DFT results

Crystal; Space group; Functional; Result
Ru5ZnAl6; Immm; r²SCAN; "energy above the convex hull 0.0 meV/atom; E_coh 5.25 eV per atom; total density of states (TDOS) at E_F 0.22 per eV per atom; unrenormalized Sommerfeld coefficient γ_0 6.2 mJ/(mol K²); density ρ 7.57 g/cm³"
CaCu5In7; #44; r²SCAN; "energy above the convex hull 60 meV/atom; E_coh 3.07 eV per atom; total density of states (TDOS) at E_F 0.29 per eV per atom; unrenormalized Sommerfeld coefficient γ_0 8.8 mJ/(mol K²); density ρ 7.90 g/cm³"
LaScPd; P4/nmm; r²SCAN; "energy above the convex hull 6 meV/atom; E_coh 4.64 eV per atom; total density of states (TDOS) at E_F 1.09 per eV per atom; unrenormalized Sommerfeld coefficient γ_0 7.68 mJ/(mol K²); density ρ 6.37 g/cm³"
Al2N2TaTi3; #156; r²SCAN; "energy above the convex hull 57 meV/atom; E_coh 6.01 eV per atom; total density of states (TDOS) at E_F 0.40 per eV per atom; unrenormalized Sommerfeld coefficient γ_0 7.60 mJ/(mol K²); density ρ 6.37 g/cm³; formation energy with SOC -1.168 eV per atom"